tetragonal CuAlSnSe$_4$ [No. 82], (001) biaxial strain, ε = +2%; DFT-PBEsol; lowest optical phonon frequency at Γ (imaginary shown as negative): 63.88 cm⁻¹
tetragonal ScMnPt$_2$ [No. 139], lattice parameters set to TiMnPt$_2$ values; DFT-PBEsol; lowest optical phonon frequency at Γ (imaginary shown as negative): 117.1 cm⁻¹
rhombohedral InGa$_3$AlSb$_5$ [No. 160]; DFT-PBEsol; lowest optical phonon frequency at Γ (imaginary shown as negative): 28.77 cm⁻¹
monoclinic CaPN [No. 11]; PET-OMAD-S (machine-learned potential); lowest optical phonon frequency at Γ (imaginary shown as negative): 138.3 cm⁻¹
IrRhCuSi [F-43m]; PET-MAD-S 1.6 (machine-learned potential); lowest optical phonon frequency at Γ (imaginary shown as negative): 170.7 cm⁻¹
rhombohedral Hf$_2$Mo$_3$Pt [No. 166]; DFT (r2SCAN); lowest optical phonon frequency at Γ (imaginary shown as negative): 83.05 cm⁻¹
trigonal zinc monoxide [No. 156]; DFT-PBEsol; lowest optical phonon frequency at Γ (imaginary shown as negative): 55.19 cm⁻¹
Mg2PbGeAs4 [I-4]; DFT-PBEsol; lowest optical phonon frequency at Γ (imaginary shown as negative): 49.98 cm⁻¹
trigonal Mg$_3$HgZn$_4$Se$_8$ [No. 156]; DFT-PBEsol; lowest optical phonon frequency at Γ (imaginary shown as negative): 17.41 cm⁻¹; κ$_{ph}$(300 K) perpendicular to the c axis: 3.925 W m⁻¹ K⁻¹
monoclinic SnSi$_3$ [No. 8], (001) biaxial strain, ε = +1.5%; DFT-PBEsol; lowest optical phonon frequency at Γ (imaginary shown as negative): 56.24 cm⁻¹
CsSrCO3F [P-6m2], +0.75% biaxial strain in the (11-20) plane; DFT-PBEsol; lowest optical phonon frequency at Γ (imaginary shown as negative): 85.48 cm⁻¹; mean electronic dielectric constant ε$_∞$: 2.593; direction-averaged n(0): 1.610
cubic Zr$_2$MoCu [No. 225]; DFT-PBEsol; lowest optical phonon frequency at Γ (imaginary shown as negative): 151.1 cm⁻¹; λ: 0.397; electronic MFP λ$_e$ (T = 300 K): 5.536 nm